We ran r²SCAN on monoclinic ScCoZn11 (space group C2/m) and found that its plasma frequency is 3.36 eV, its root-mean-square Fermi velocity is 4.10 ×10⁵ m/s, its electrical resistivity times electron MFP is 19.5 ×10⁻¹⁶ Ω m², its ħω_p,min is 2.97 eV, its Drude plasma energy (maximum over directions) is 3.85 eV and its ρ × λ (best axis) is 16.9 ×10⁻¹⁶ Ω m².